r²SCAN+rVV10 predicts that the (100) surface of K2NaGaAs2 (space group Ibam) has a surface semilocal ionisation energy of 2.83 eV and a surface semilocal electron affinity of 1.24 eV.